First-principles data

[DFT (r2SCAN)] trigonal Mg4Ag2Zn3 (P-3m1) (remark: metallic, and in good metals electrons carry most of the heat): Pugh's ductility index (B/G) = 2.63, compressional wave velocity = 4.19 km/s, transverse elastic wave velocity vt = 2.10 km/s, average acoustic velocity = 2.36 km/s, Debye temperature = 271 K, minimal lattice thermal conductivity (k_min) = 0.70 W/m·K
[DFT (r2SCAN)] BaCuO2 (P63/mmc): Pugh's ductility index (B/G) = 4.20, compressional wave velocity = 3.97 km/s, transverse elastic wave velocity vt = 1.69 km/s, average acoustic velocity = 1.91 km/s, Debye temperature = 203 K, minimal lattice thermal conductivity (k_min) = 0.52 W/m·K
[DFT (r2SCAN)] orthorhombic ZrNbFe (Amm2) (remark: metallic, and in good metals electrons carry most of the heat): Pugh's ductility index (B/G) = 3.00, compressional wave velocity = 5.00 km/s, transverse elastic wave velocity vt = 2.40 km/s, average acoustic velocity = 2.70 km/s, Debye temperature = 309 K, minimal lattice thermal conductivity (k_min) = 0.81 W/m·K
[DFT (r2SCAN)] cubic TiFePtAl (F-43m) (remark: metallic, and in good metals electrons carry most of the heat): Pugh's ductility index (B/G) = 2.13, compressional wave velocity = 5.46 km/s, transverse elastic wave velocity vt = 2.93 km/s, average acoustic velocity = 3.28 km/s, Debye temperature = 406 K, minimal lattice thermal conductivity (k_min) = 1.1 W/m·K
[r²SCAN+rVV10] tetragonal ordered CaSe0.75S0.25 (P4/mmm): Pugh's ductility index (B/G) = 1.44, compressional wave velocity = 5.50 km/s, transverse elastic wave velocity vt = 3.30 km/s, average acoustic velocity = 3.65 km/s, Debye temperature = 372 K, minimal lattice thermal conductivity (k_min) = 0.79 W/m·K
[DFT (r2SCAN)] orthorhombic CaYNi2Si4 (Amm2) (remark: metallic, and in good metals electrons carry most of the heat): Pugh's ductility index (B/G) = 1.71, compressional wave velocity = 6.72 km/s, transverse elastic wave velocity vt = 3.85 km/s, average acoustic velocity = 4.28 km/s, Debye temperature = 502 K, minimal lattice thermal conductivity (k_min) = 1.2 W/m·K
[DFT (r2SCAN)] rhombohedral Ba2MgTe3O12 (R-3m): Pugh's ductility index (B/G) = 1.65, compressional wave velocity = 5.26 km/s, transverse elastic wave velocity vt = 3.04 km/s, average acoustic velocity = 3.38 km/s, Debye temperature = 412 K, minimal lattice thermal conductivity (k_min) = 1.1 W/m·K
[DFT (r2SCAN)] tetragonal Y2ScSnC (P4/mmm) (remark: metallic, and in good metals electrons carry most of the heat): Pugh's ductility index (B/G) = 1.28, compressional wave velocity = 5.92 km/s, transverse elastic wave velocity vt = 3.66 km/s, average acoustic velocity = 4.04 km/s, Debye temperature = 430 K, minimal lattice thermal conductivity (k_min) = 0.94 W/m·K
[r²SCAN+rVV10] PbSb2Te4 (R-3m): Pugh's ductility index (B/G) = 1.50, compressional wave velocity = 3.00 km/s, transverse elastic wave velocity vt = 1.78 km/s, average acoustic velocity = 1.98 km/s, Debye temperature = 183 K, minimal lattice thermal conductivity (k_min) = 0.35 W/m·K
[r²SCAN+U] orthorhombic K2Fe2(SO4)3 (P2_12_12_1): Pugh's ductility index (B/G) = 2.04, compressional wave velocity = 5.11 km/s, transverse elastic wave velocity vt = 2.78 km/s, average acoustic velocity = 3.10 km/s, Debye temperature = 391 K, minimal lattice thermal conductivity (k_min) = 1.1 W/m·K
[DFT (r2SCAN)] cubic TiCrRhZn (F-43m) (remark: metallic, and in good metals electrons carry most of the heat): Pugh's ductility index (B/G) = 1.93, compressional wave velocity = 5.94 km/s, transverse elastic wave velocity vt = 3.29 km/s, average acoustic velocity = 3.66 km/s, Debye temperature = 451 K, minimal lattice thermal conductivity (k_min) = 1.2 W/m·K
[DFT (r2SCAN)] tetragonal SrPd2AsP (I4mm) (remark: metallic, and in good metals electrons carry most of the heat): Pugh's ductility index (B/G) = 2.16, compressional wave velocity = 4.73 km/s, transverse elastic wave velocity vt = 2.53 km/s, average acoustic velocity = 2.82 km/s, Debye temperature = 316 K, minimal lattice thermal conductivity (k_min) = 0.77 W/m·K
[DFT (r2SCAN)] orthorhombic Y2Ag5Al5 (Pmmm) (remark: metallic, and in good metals electrons carry most of the heat): Pugh's ductility index (B/G) = 1.71, compressional wave velocity = 5.31 km/s, transverse elastic wave velocity vt = 3.05 km/s, average acoustic velocity = 3.39 km/s, Debye temperature = 379 K, minimal lattice thermal conductivity (k_min) = 0.90 W/m·K
[r²SCAN+rVV10] triclinic RbSbSe2 (P-1): Pugh's ductility index (B/G) = 1.82, compressional wave velocity = 2.67 km/s, transverse elastic wave velocity vt = 1.50 km/s, average acoustic velocity = 1.67 km/s, Debye temperature = 156 K, minimal lattice thermal conductivity (k_min) = 0.31 W/m·K
[DFT (r2SCAN)] monoclinic Mg2Rh2Ge3 (C2/m) (remark: metallic, and in good metals electrons carry most of the heat): Pugh's ductility index (B/G) = 2.23, compressional wave velocity = 5.21 km/s, transverse elastic wave velocity vt = 2.76 km/s, average acoustic velocity = 3.08 km/s, Debye temperature = 360 K, minimal lattice thermal conductivity (k_min) = 0.92 W/m·K
[DFT (r2SCAN)] orthorhombic lithium zinc orthosilicate (Li2ZnSiO4) (Pmn2_1): Pugh's ductility index (B/G) = 1.95, compressional wave velocity = 7.00 km/s, transverse elastic wave velocity vt = 3.86 km/s, average acoustic velocity = 4.30 km/s, Debye temperature = 593 K, minimal lattice thermal conductivity (k_min) = 1.8 W/m·K
[DFT (r2SCAN)] monoclinic strontium tantalum oxynitride (SrTaO2N) (Cc): Pugh's ductility index (B/G) = 1.55, compressional wave velocity = 6.18 km/s, transverse elastic wave velocity vt = 3.64 km/s, average acoustic velocity = 4.04 km/s, Debye temperature = 509 K, minimal lattice thermal conductivity (k_min) = 1.3 W/m·K
[DFT (r2SCAN)] CsCl-type strontium monoxide: Pugh's ductility index (B/G) = 2.97, compressional wave velocity = 5.06 km/s, transverse elastic wave velocity vt = 2.44 km/s, average acoustic velocity = 2.74 km/s, Debye temperature = 331 K, minimal lattice thermal conductivity (k_min) = 0.91 W/m·K [observed: SrO (rock salt, Fm-3m): longitudinal speed of sound 5.771 km/s (single crystal, 298 K, Hill average from single-crystal constants, ultrasonic pulse), transverse speed of sound 3.43 km/s (polycrystal), Debye temperature 446 K (calorimetric, from very high temperature heat capacity)]
[r²SCAN+U] orthorhombic Bi2CoPtO8 (Cmmm): Pugh's ductility index (B/G) = 2.34, compressional wave velocity = 5.46 km/s, transverse elastic wave velocity vt = 2.85 km/s, average acoustic velocity = 3.19 km/s, Debye temperature = 412 K, minimal lattice thermal conductivity (k_min) = 1.2 W/m·K
[DFT (r2SCAN)] tetragonal Ag4TeO5 (I4/m): Pugh's ductility index (B/G) = 2.77, compressional wave velocity = 4.22 km/s, transverse elastic wave velocity vt = 2.08 km/s, average acoustic velocity = 2.34 km/s, Debye temperature = 290 K, minimal lattice thermal conductivity (k_min) = 0.81 W/m·K
[DFT (r2SCAN)] orthorhombic Al8SiO14 (Pmc2_1): Pugh's ductility index (B/G) = 1.69, compressional wave velocity = 8.62 km/s, transverse elastic wave velocity vt = 4.96 km/s, average acoustic velocity = 5.51 km/s, Debye temperature = 731 K, minimal lattice thermal conductivity (k_min) = 2.0 W/m·K
[r²SCAN+rVV10] hexagonal ordered MoTe1.5Se0.5 (P-6m2): Pugh's ductility index (B/G) = 1.36, compressional wave velocity = 3.35 km/s, transverse elastic wave velocity vt = 2.04 km/s, average acoustic velocity = 2.25 km/s, Debye temperature = 231 K, minimal lattice thermal conductivity (k_min) = 0.49 W/m·K
[DFT (r2SCAN)] monoclinic IrCu2 (C2/m) (remark: metallic, and in good metals electrons carry most of the heat): Pugh's ductility index (B/G) = 2.68, compressional wave velocity = 4.77 km/s, transverse elastic wave velocity vt = 2.38 km/s, average acoustic velocity = 2.67 km/s, Debye temperature = 342 K, minimal lattice thermal conductivity (k_min) = 0.98 W/m·K
[DFT (r2SCAN)] tetragonal Mn2Pt9In (P4/mmm) (remark: metallic, and in good metals electrons carry most of the heat): Pugh's ductility index (B/G) = 2.90, compressional wave velocity = 4.27 km/s, transverse elastic wave velocity vt = 2.07 km/s, average acoustic velocity = 2.33 km/s, Debye temperature = 279 K, minimal lattice thermal conductivity (k_min) = 0.76 W/m·K